First-principles data

| compound | symmetry | theory | remark | result |
|---|---|---|---|---|
| trigonal NiCoMnMo4B7N7Se2S6Cl6 | #143 | r²SCAN+rVV10 | - | total spin moment 0.00 μB/formula unit |
| RhIr2 | Immm | r²SCAN | - | total spin moment 0.00 μB/formula unit |
| orthorhombic UAm3O7 | #63 | r²SCAN+U | - | net moment 19.00 μB per formula unit |
| monoclinic CaBeAsP | #11 | r²SCAN | - | net magnetic moment 0.00 μB per formula unit |
| tetragonal CoNi2Cu2 | #139 | PBE | other calculations of this phase find no net moment | total spin moment 2.43 μB per formula unit |
| cubic Pr2CoTiO6 | #225 | r²SCAN | another spin order may be lower | net magnetic moment per formula unit 5.0 μB |
| tetragonal LaEuNi4P4 | #123 | r²SCAN | - | net magnetic moment per formula unit 0.00 μB |
| orthorhombic Gd3Ru | #62 | r²SCAN | - | magnetic moment per formula unit 22.7 μB |
| A15 trichromium silicide | - | r²SCAN | - | total spin moment per formula unit 0.00 μB |
| tetragonal SrPr2Sc2O7 | #139 | PBEsol | other calculations of this phase find no net moment | magnetic moment per formula unit 4.00 μB |
| rhombohedral potassium sodium hexafluorosilicate (KNaSiF6) | #146 | r²SCAN | - | net magnetic moment 0.00 μB per formula unit |
| tetragonal Rh4CoAl5 | #123 | LDA | - | net magnetic moment 0.05 μB per formula unit |
| (NH4)2Ni(SO4)2·6H2O | P21/c | r²SCAN+U+rVV10 | - | total spin moment per formula unit 2.00 μB |
| MoCo5Al2 | R-3m | HISS | doubtful: the run may have ended in a false, metastable or unconverged electronic or spin state; another spin order may be lower | total magnetic moment per formula unit 5.01 μB |
| monoclinic K2Cr2NpS6 | #12 | r²SCAN | - | net magnetic moment per formula unit 9.00 μB |
| tetragonal SnNbF6 | #139 | r²SCAN+rVV10 | - | total magnetic moment per formula unit 0.00 μB |